Q: What does r2SCAN+rVV10 give for Ba2ZnAs2 (Cmc21)?
A: The energy above hull is 38 meV/atom, the cohesive energy is 3.59 eV/atom and the density is 5.16 g/cm³.

Task: estimate the r2SCAN meta-GGA result for HfPd5Sn (P4/mmm).
Answer: bulk modulus 158 GPa

Q: What does r2SCAN meta-GGA give for VW2N3 (Cm) (at the lattice parameters of TaW2N3)?
A: The density of states within about 0.2 eV of the Fermi level is 0.579 states/eV per atom, the Drude plasma energy (mean over directions) is 5.820 eV and the resistivity times mean free path, ρλ (mean over directions) is 7.091 10⁻¹⁶ Ω m².

Q: What does r2SCAN meta-GGA give for Ca3PbH2 (Cmcm) (remark: without LO-TO splitting)?
A: The highest zone-center phonon is 1114 cm-1.

Q: What does r2SCAN meta-GGA give for V5W2Fe (I4/mmm)?
A: The largest spin moment within a sphere is 2.07 μB.

Q: What does r2SCAN meta-GGA give for LiO8 (Cm) (at 3 GPa)?
A: The change in volume is -7.267 %.

Q: What does r2SCAN meta-GGA give for RuO2 (Pbcn)?
A: The colour CIELAB (L*) is 65, the colour CIELAB (a*) is 16, the colour CIELAB (b*) is 14 and the colour CIELAB (C*) is 22.

Task: estimate the r2SCAN+U result for Li2Ni3F8 (C2/m).
Answer: magnetic moment 0.46 μB/atom

Q: What does r2SCAN+rVV10 give for C6H5IO (P21/c)?
A: The field gradient Vzz (O) is 13.0 ×10²¹ V/m², the field gradient's asymmetry (O) is 0.72, the quadrupole coupling size (O) is 8.06 MHz, the highest NQR line (O) is 2.23 MHz, the field gradient Vzz (I) is -135 ×10²¹ V/m² and the field gradient's asymmetry (I) is 0.53.

Q: What does r2SCAN meta-GGA give for LaRh4Ge6 (I-42m)?
A: The magnetic moment is 0.00 μB/atom.

Task: estimate the PBEsol+SOC result for MoCu2Al (P63/mmc).
Answer: density of states within about 0.2 eV of the Fermi level 0.846 states/eV per atom, largest spin moment on one atom 0.739 μB and largest orbital moment on one atom, in size 0.028 μB

Q: What does r2SCAN+rVV10 give for Sr2ZnN2(001) covered by Ba3TiS5(001)?
A: The work of separation is 0.693 J/m², the shortest distance across is 2.51 Å and the interface dipole is -0.0930 eV.